Computed values

* open-framework silicon (Si24) (#63), As_Si: a hydrogen-like model (on r2SCAN's band mass) (remark: a hydrogen-like estimate) As's donor level below the conduction-band bottom 0.03 eV, defect's deepest level, from the nearer band edge 0.03 eV
* VFe6Si (P4/mmm): r2SCAN theoretical band gap 0.00 eV